According to r²SCAN+rVV10, orthorhombic F3OOs in Cmcm, no. 63 has an energy above the hull (EAH) of 18 meV per atom, a cohesion energy of 4.58 eV atom⁻¹, a crystallographic density Dx of 7.57 g/cm^3 and a heat of formation with spin-orbit effects included of -1.761 eV atom⁻¹. According to r2SCAN, α-AlH4Na has an energy above the hull (EAH) of 0.0 meV per atom, a cohesion energy of 2.54 eV atom⁻¹ and a crystallographic density Dx of 1.32 g/cm^3. In the lab, AlH4Na (I41/a) shows a density of 1.28 g/cm³ (tetragonal). According to r2SCAN, orthorhombic AlCa2InO5 in Cmc2_1, no. 36 has an energy above the hull (EAH) of 56 meV per atom, a cohesion energy of 5.54 eV atom⁻¹ and a crystallographic density Dx of 4.61 g/cm^3. At the r²SCAN+U level, monoclinic Ag2Mn3O12V3 in C2/c, no. 15 shows an energy above the hull (EAH) of 2 meV per atom and a crystallographic density Dx of 4.87 g/cm^3. According to r²SCAN+rVV10, monoclinic BeI4KRb in P2_1/m, no. 11 has an energy above the hull (EAH) of 0.0 meV per atom, a cohesion energy of 2.92 eV atom⁻¹, a crystallographic density Dx of 3.92 g/cm^3 and a heat of formation with spin-orbit effects included of -1.264 eV atom⁻¹. At the r²SCAN+rVV10 level, monoclinic C8H8OS in P2_1/c, no. 14 shows an energy above the hull (EAH) of 213 meV per atom, a cohesion energy of 4.87 eV atom⁻¹ and a crystallographic density Dx of 1.46 g/cm^3. According to r2SCAN, orthorhombic Au2O16S4Sr in Fddd, no. 70 has an energy above the hull (EAH) of 0.0 meV per atom, a cohesion energy of 4.23 eV atom⁻¹, a crystallographic density Dx of 3.86 g/cm^3 and a heat of formation with spin-orbit effects included of -1.372 eV atom⁻¹. At the r²SCAN+U level, triclinic Mn8O30Sr13 in P-1, no. 2 shows an energy above the hull (EAH) of 47 meV per atom and a crystallographic density Dx of 4.97 g/cm^3. According to r2SCAN, monoclinic NaO3RbSn in C2/c, no. 15 has an energy above the hull (EAH) of 37 meV per atom, a cohesion energy of 4.07 eV atom⁻¹, a crystallographic density Dx of 4.68 g/cm^3 and a heat of formation with spin-orbit effects included of -1.801 eV atom⁻¹. At the r2SCAN level, rhombohedral O8Pd4Sr in R-3m, no. 166 shows an energy above the hull (EAH) of 70 meV per atom, a cohesion energy of 4.02 eV atom⁻¹ and a crystallographic density Dx of 5.37 g/cm^3. According to r2SCAN, ThAl4C4 in I4/m has an energy above the hull (EAH) of 0.0 meV per atom, a cohesion energy of 5.97 eV atom⁻¹, a crystallographic density Dx of 5.72 g/cm^3 and a heat of formation with spin-orbit effects included of -0.332 eV atom⁻¹. At the r²SCAN+U level, triclinic Li5MnNi4O10 in P-1, no. 2 shows an energy above the hull (EAH) of 26 meV per atom and a crystallographic density Dx of 4.74 g/cm^3. At the r²SCAN+rVV10 level, C8H24Ge4MnN2S10 in I-4 shows an energy above the hull (EAH) of 52 meV per atom, a cohesion energy of 3.91 eV atom⁻¹ and a crystallographic density Dx of 2.15 g/cm^3. According to r2SCAN, PdV2O6 in C2/c has an energy above the hull (EAH) of 21 meV per atom, a cohesion energy of 5.42 eV atom⁻¹ and a crystallographic density Dx of 4.03 g/cm^3. At the r²SCAN+rVV10 level, monoclinic BrCl3Ru in C2/m, no. 12 shows an energy above the hull (EAH) of 1 meV per atom, a cohesion energy of 3.11 eV atom⁻¹ and a crystallographic density Dx of 3.95 g/cm^3. At the r²SCAN+rVV10 level, monoclinic AgCrP2S6 in P2/c, no. 13 shows an energy above the hull (EAH) of 0.0 meV per atom, a cohesion energy of 3.75 eV atom⁻¹ and a crystallographic density Dx of 3.39 g/cm^3.